Computed values

| Compound | Symmetry | Functional | Result |
|---|---|---|---|
| tetragonal CsPb2Cl5 | I4/mcm | r2SCAN shifted to the HSE06 gap+SOC | n(0) 2.04; ε∞ 4.14; refractive index at a wavelength of 589 nm 2.11; double refraction at long wavelengths 0.071; optical birefringence at 589 nm 0.085; Abbe number 18 |
| Y5AgSe8 | F-43m | r2SCAN+rVV10 shifted to the HSE06 gap | n(0) 2.44; ε∞ 5.97; refractive index at a wavelength of 589 nm 2.63; photon energy at which the direct absorption coefficient reaches 1 μm⁻¹ 2.68 eV; calculated E_onset − Eg 0.14 eV; photon energy at which the direct absorption coefficient reaches 10 μm⁻¹ 3.48 eV |
| Ag8SeF6 | R-3 | r2SCAN shifted to the HSE06 gap | n(0) 2.44; ε∞ 5.96; refractive index at a wavelength of 589 nm 2.51; double refraction at long wavelengths 0.018; optical birefringence at 589 nm 0.406; photon energy at which the direct absorption coefficient reaches 1 μm⁻¹ 1.03 eV |
| K3Sr2WO6 | P-1 | r2SCAN+U shifted to the HSE06 gap | n(0) 1.92; ε∞ 3.70; refractive index at a wavelength of 589 nm 1.89; double refraction at long wavelengths 0.061; optical birefringence at 589 nm 0.099; photon energy at which the direct absorption coefficient reaches 1 μm⁻¹ 1.76 eV |
| RbKTe | F-43m | r2SCAN+rVV10 shifted to the HSE06 gap | n(0) 1.87; ε∞ 3.50; refractive index at a wavelength of 589 nm 1.99; Abbe number 8.7; photon energy at which the direct absorption coefficient reaches 1 μm⁻¹ 2.98 eV; calculated E_onset − Eg 0.14 eV |
| Cu2ZnSnSeS3 | P1 | r2SCAN shifted to the HSE06 gap | n(0) 2.88; ε∞ 8.32; refractive index at a wavelength of 589 nm 3.32; double refraction at long wavelengths 0.044; optical birefringence at 589 nm 0.130; photon energy at which the direct absorption coefficient reaches 1 μm⁻¹ 1.21 eV |
| Ba4InIrO8 | Cmmm | r2SCAN shifted to the HSE06 gap | n(0) 2.14; ε∞ 4.56; refractive index at a wavelength of 589 nm 2.27; double refraction at long wavelengths 0.104; optical birefringence at 589 nm 0.139; photon energy at which the direct absorption coefficient reaches 1 μm⁻¹ 1.70 eV |
| Li3V2(PO4)3 | P2_1/c | r2SCAN+U shifted to the HSE06 gap | n(0) 1.69; ε∞ 2.86; refractive index at a wavelength of 589 nm 1.72; double refraction at long wavelengths 0.037; optical birefringence at 589 nm 0.045; Abbe number 30 |
| green phase BaDy2CuO5 | - | r2SCAN shifted to the HSE06 gap | n(0) 2.01; ε∞ 4.02; refractive index at a wavelength of 589 nm 2.05; double refraction at long wavelengths 0.085; optical birefringence at 589 nm 0.110; Abbe number 27 |
| TlPaBr6 | R-3 | r2SCAN+rVV10 shifted to the HSE06 gap | n(0) 2.00; ε∞ 4.02; refractive index at a wavelength of 589 nm 2.10; double refraction at long wavelengths 0.007; optical birefringence at 589 nm 0.002; Abbe number 12 |
| K4CeSm3S8 | R-3m | r2SCAN+rVV10 shifted to the HSE06 gap | n(0) 2.01; ε∞ 4.05; refractive index at a wavelength of 589 nm 2.07; double refraction at long wavelengths 0.094; optical birefringence at 589 nm 0.108; Abbe number 25 |
| Cs2CuI2Br4 | I4/mmm | r2SCAN+rVV10 shifted to the HSE06 gap | n(0) 2.17; ε∞ 4.73; refractive index at a wavelength of 589 nm 2.53; double refraction at long wavelengths 0.312; optical birefringence at 589 nm 0.361; photon energy at which the direct absorption coefficient reaches 1 μm⁻¹ 1.94 eV |